With r²SCAN+rVV10, we obtain for Na<sub>2</sub>BaH<sub>4</sub> [Cmcm] a theoretical band gap of 3.28 eV. With DFT-r2SCAN, we obtain for RhTi<sub>2</sub>S<sub>4</sub> [C2/m] an interband ε<sub>2</sub> at 0.5 eV of 40, an interband ε<sub>2</sub> at 0.75 eV of 39, an interband ε<sub>2</sub> at 1 eV of 27, an interband ε<sub>2</sub> at 1.25 eV of 20, an interband ε<sub>2</sub> at 1.5 eV of 18 and an interband ε<sub>2</sub> at 2 eV of 13. Calculations on PbSO3 [P21/m] (+1.2% shear strain between [010] and [100]) with DFT-r2SCAN yield a mean nearest-neighbour distance of 1.741 Å, a shortest S–neighbor distance in the first coordination shell of 1.530 Å and a maximum first-shell bond length around sulfur of 1.540 Å. Calculations on BaRhSnGe2 [I4mm] with DFT-r2SCAN yield a mean atomic volume of 23.0 A^3/atom. Calculations on Ba<sub>5</sub>Ga<sub>5</sub>Sn [P-6m2] (+1.2% biaxial strain in the (0001) plane) with DFT-r2SCAN yield a mean atomic volume of 31.9 A^3/atom. With DFT-r2SCAN, we obtain for a (100) slab of Ni<sub>3</sub>PtSi<sub>4</sub> [P2<sub>1</sub>/m] (terminated by 2 Si over 4 Ni and, on the other side, terminated by Si over Si and Ni<sub>2</sub>Pt<sub>2</sub>) a γ<sub>avg</sub> of 2.13 J/m² and an average of the principal surface stresses (mean of both faces, tension positive) of 2.3 N/m. With r²SCAN+U, we obtain for U<sub>2</sub>(C<sub>2</sub>O<sub>4</sub>)F<sub>6</sub>·2H<sub>2</sub>O [C2/c] (at 300 K) a lattice thermal conductivity κ<sub>L</sub> of 2.3 W m⁻¹ K⁻¹, a κ<sub>lat</sub> without phonon-isotope scattering of 2.3 W m⁻¹ K⁻¹, a lattice thermal conductivity κ<sub>L</sub> for 100 nm grains of 1.8 W m⁻¹ K⁻¹, a lattice heat diffusivity of 0.93 mm²/s and a volumetric heat capacity at constant volume of 2.43 MJ/(m³ K). With DFT-r2SCAN, we obtain for SmPdIn [P-62m] a ⟨q<sub>Bader</sub>⟩(Sm) of 1.50 e, a ⟨q<sub>Bader</sub>⟩(Pd) of -1.29 e and a ⟨q<sub>Bader</sub>⟩(In) of -0.21 e.